Computed values

Compound  Space group  Case  Functional  Remark  Result
Ca₅(HAsO₄)₂(AsO₄)₂·4H₂O  C2/c  -  r²SCAN  -  heat of formation -1.88 eV/atom
As₄Ba₂Ga₂Sr  C2/m  electron transport  r2SCAN + spin-orbit coupling  The undoped crystal's own electrons and holes change the coefficient by 10 μV/K or more up to 10¹⁸ per cm³ at 300 K, up to 10¹⁹ at 600 K and up to 10²⁰ at 900 K, and the second set's often at heavier doping and lower temperature too. Those values hang on the gap, and on giving electrons and holes the same relaxation time. r2SCAN usually makes a gap too narrow. HSE06 gives these bands a gap of 0.44 eV  Seebeck coefficient (1e+18 cm⁻³ doping, 900 K) -78 μV/K; Seebeck coefficient (1e+19 cm⁻³ doping, 900 K) -95 μV/K; Seebeck coefficient (1e+20 cm⁻³ doping, 900 K) -163 μV/K; Seebeck coefficient (1e+21 cm⁻³ doping, 900 K) -37 μV/K